Crystal, Symmetry, Case, Functional, Sommerfeld coefficient [mJ/(mol K²)]
triclinic strontium molybdenum tungsten oxide Sr2MoWO6, P-1, -, PBEsol+DMFT, 27.99
tetragonal ruthenium hafnium silicide Ru2HfSi, P4/mmm, -, PBEsol+DMFT, 0.808
Nb2MnFe2Al, Cmcm, -, PBEsol+DMFT, 102.36
hexagonal Ni2Co3Pd intermetallic, P-6m2, biaxially strained by -1.5% in the (11-20) plane, PBEsol+DMFT, 152.04
tetragonal TaNbAl intermetallic, I4mm, -, PBEsol+DMFT, 8.367
Ni4FeGa5, P4/mmm, -, PBEsol+DMFT, 13.14
rhombohedral Ni3Al3Ga intermetallic, R-3m, -, PBEsol+DMFT, 7.567
V3Al, P4/mmm, -1.6% biaxial strain in the (100) plane, PBEsol+DMFT, 8.828
Hf2VS6, R-3, at 2 GPa, PBEsol+DMFT, 39.897
L12 NbRu3, -, +1.2% axial strain in the [110] direction, PBEsol+DMFT, 12.812
tetragonal FeGaAl intermetallic, I4mm, pressure: 8 GPa, PBEsol+DMFT, 1.050
cubic FeGa intermetallic, Pm-3m, -, PBEsol+DMFT, 17.882
VPt4Si5, P3m1, -, PBEsol+DMFT, 9.93
orthorhombic hafnium zirconium titanium nitride HfZrTi6N8, Fmmm, -, PBEsol+DMFT, 19.17
monoclinic manganese hafnium silicide Mn2Hf3Si4, C2/m, -, PBEsol+DMFT, 14.445
monoclinic Hf2Fe7 intermetallic, C2/m, -, PBEsol+DMFT, 128.43
tetragonal MgLa2CoCu intermetallic, P4/mmm, using the MgLa2CoAg cell parameters, PBEsol+DMFT, 7.730
orthorhombic TaRhPt intermetallic, Imm2, -, PBEsol+DMFT, 4.722
Fe4CoMn4, I4/mmm, -, PBEsol+DMFT, 67.770
CoMoAs2, P63/mmc, -, PBEsol+DMFT, 6.380
rhombohedral Nb6Mn7 intermetallic, R-3m, -, PBEsol+DMFT, 62.09
monoclinic Pt4Co4Si3Ge, Pm, -, PBEsol+DMFT, 37.46
tetragonal PdPt4Ni3 intermetallic, I4/mmm, -, PBEsol+DMFT, 50.400
tetragonal Co2AuSn intermetallic, P4/mmm, biaxially strained by +1% in the (100) plane, PBEsol+DMFT, 37.800